crystal, space group, method, remark, magnetization M [Bohr magnetons per atom]
HfAs₂O₇, "P2₁/c, monoclinic", HSE06, -, 0.00
GeSiSe4, P21/c, r²SCAN, -, 0.00
Sc5Sb3, P63/mcm, r²SCAN, the magnetic order is undecided, 0.17
AcPuN₂I, "P2₁/m, monoclinic", r2SCAN+rVV10, -, 0.00